Computed values

Ba3In2P4 (C2/c), interstitial P
functional: r2SCAN+rVV10 with HSE06 band edges
emission FWHM at 300 K for electron capture in charge state 0: 0.36 eV

orthorhombic Mg2CdS3 (Fdd2, No. 43), sulfur interstitial (S_i)
functional: r2SCAN with HSE06 band edges
emission FWHM at 300 K for electron capture in charge state +1: 0.40 eV

lakargiite (calcium zirconium oxide), lithium atom occupying a calcium lattice site (Li_Ca)
functional: r2SCAN with HSE06 band edges
emission FWHM at 300 K for electron capture in charge state 0: 0.68 eV

YAG (Y3Al5O12) (Ia-3d), Hf on Y's site
functional: HSE06
remark: further charges may be stable
emission linewidth at 300 K for hole capture by the 0 charge state: 0.65 eV

fergusonite lanthanum orthoniobate, lanthanum interstitial (La_i)
functional: r2SCAN with HSE06 band edges
emission linewidth at 300 K for hole capture by the +2 charge state: 0.67 eV

monoclinic Li5ReO6 (C2/m, No. 12), zinc atom occupying a lithium lattice site (Zn_Li), Wyckoff position 4g (0, 0.32, 0)
functional: r2SCAN with HSE06 band edges
remark: further charges may be stable
emission linewidth at 300 K for hole capture by the 0 charge state: 0.64 eV

MgTi2O2(PO4)2 (P21/c), interstitial Mg
functional: r2SCAN with HSE06 band edges
remark: further charges may be stable
emission linewidth at 300 K for hole capture by the +1 charge state: 0.62 eV

orthorhombic Lu3B5O12 (Pmna, No. 53), oxygen-site vacancy (V_O), 4h site at (0, 0.24, 0.07)
functional: r2SCAN with HSE06 band edges
remark: further charges may be stable
emission linewidth at 300 K for hole capture by the 0 charge state: 0.91 eV